Calculated properties

| formula | space group | case | theory | remark | result | experiment |
|---|---|---|---|---|---|---|
| DyP$_{5}$ | P2$_{1}$/m | at 600 K | r²SCAN | - | upper cut-off frequency enclosing 50% of the integrated spectral thermal conductivity κ(ω) 52 1/cm; upper cut-off frequency enclosing 90% of the integrated spectral thermal conductivity κ(ω) 137 1/cm | - |
| Ru$_{3}$Y$_{5}$ | P6$_{3}$/mcm | (0001) surface plane | r²SCAN | on (0001), next to Ru and Y | adsorption energy ΔE$_{ads}$ of CH$_{4}$ dissociated into neighboring fragments, calculated with r2SCAN -0.81 eV | - |
| Nb$_{4}$Si | C2/m | - | r²SCAN | - | theoretical density 7.73 g/cc; formation energy ΔE$_{cp}$ relative to the most competing phases 66 meV per atom; atomisation energy per atom 6.41 eV atom⁻¹; electronic DOS g(E$_{F}$) 0.73 per eV per atom | Nb4Si (hexagonal): density = 8.01 g/cm³ (theoretical density) |
| CsScSnF6 | P3 | - | r²SCAN | - | formation energy relative to the convex hull 68 meV per atom; atomisation energy per atom 4.81 eV atom⁻¹; theoretical density 3.81 g/cc; ΔE$_{f}$ with SOC -3.339 eV atom⁻¹ | - |
| F$_{17}$La$_{5}$Sr | P1 | - | r²SCAN | signs depend on the cell's orientation | 23 component of the linear electro-optic tensor r -0.98 pm/V; 41 component of the linear electro-optic tensor r 0.44 pm/V; 42 component of the linear electro-optic tensor r -0.38 pm/V; 51 component of the linear electro-optic tensor r -0.30 pm/V; 43 component of the linear electro-optic tensor r 0.20 pm/V; 32 component of the linear electro-optic tensor r -0.18 pm/V | - |
| Pt2NiAl3 | Ibam | - | LDA | - | cell volume per atom 15.9 Å3/atom | - |
| CoLu$_{2}$O$_{14}$S$_{2}$Te$_{2}$ | P$\bar{1}$ | - | r2SCAN+U | - | Te 5s electron count per atom (filled states) 1.3; band center ε_5s − E$_{VBM}$ of occupied Te states -8.52 eV; Te 5p electron count per atom (filled states) 1.9; band center ε_5p − E$_{VBM}$ of occupied Te states -4.53 eV; S 3p electron count per atom (filled states) 1.2; band center ε_3p − E$_{VBM}$ of occupied S states -7.04 eV | - |
| monoclinic HfO2 | P21/c | Ba on Hf's site next to a vacancy of O | r²SCAN | - | metastable (0/+) thermodynamic transition level above the valence band edge 0.10 eV | - |